| Compound | Symmetry | Method | Result |
|---|---|---|---|
| monoclinic WSSe | Cm, no. 8 | r2SCAN+D3(BJ) | unit cell volume (12 atoms) 231.5 Å³ |
| orthorhombic tungsten(IV) oxide (WO2) | Pbca, no. 61 | PET-OMAD-S (machine-learned potential) | unit cell volume 263.0 Å³; number of atoms in the cell 24; volume per atom 10.96 Å³ |